Calculated properties

When Ga$_2$AuPd$_7$ (I4/mmm, #139) is calculated with r2SCAN, the energy above hull (E$_{hull}$) is 70 meV atom⁻¹, the atomisation energy per atom is 4.14 eV per atom, the total density of states (TDOS) at E$_F$ is 0.36 per eV per atom, the unenhanced Sommerfeld coefficient γ is 8.5 mJ/(mol K²), the mass density is 11.21 g cm⁻³ and the SOC-corrected formation energy is -0.357 eV per atom.
We ran r2SCAN on CoFeV$_2$P$_2$ (Pmc2$_1$, #26) and found that its energy above hull (E$_{hull}$) is 2 meV atom⁻¹, its atomisation energy per atom is 5.02 eV per atom, its total density of states (TDOS) at E$_F$ is 0.29 per eV per atom, its unenhanced Sommerfeld coefficient γ is 4.08 mJ/(mol K²) and its mass density is 6.83 g cm⁻³.
When Rh$_2$La$_5$Ge (I4/mcm, #140) is calculated with r2SCAN, the energy above hull (E$_{hull}$) is 40 meV atom⁻¹, the atomisation energy per atom is 5.01 eV per atom, the total density of states (TDOS) at E$_F$ is 0.95 per eV per atom, the unenhanced Sommerfeld coefficient γ is 18.00 mJ/(mol K²) and the mass density is 7.38 g cm⁻³.
When InRh$_2$Mg (P4/mmm, #123) is calculated with r2SCAN, the energy above hull (E$_{hull}$) is 12 meV atom⁻¹, the atomisation energy per atom is 4.34 eV per atom, the total density of states (TDOS) at E$_F$ is 0.34 per eV per atom, the unenhanced Sommerfeld coefficient γ is 3.20 mJ/(mol K²) and the mass density is 9.18 g cm⁻³.